First-principles data

Calculations on orthorhombic HfPtGe [Pnma, #62] with r2SCAN yield a volume of the conventional unit cell (Z = 4) of 200.9 Å³ and a volume per atom of 16.74 Å³.

With r2SCAN, we obtain for tetragonal Bi2PdO4 [P4/ncc, #130] a volume of the unit cell of 445.5 Å³, a number of atoms in the cell of 28 and a volume per atom of 15.91 Å³.

With PBE, we obtain for trigonal CSi3 [P3m1, #156] a unit cell volume (Z = 1) of 59.33 Å³ and a volume per atom of 14.83 Å³.

With PBEsol, we obtain for L10 NiFe [P4/mmm] a cell volume V (Z = 1) of 21.51 Å³.